First-principles data

- cubic boron nitride: r²SCAN+D4 net magnetic moment 0.00 μB per formula unit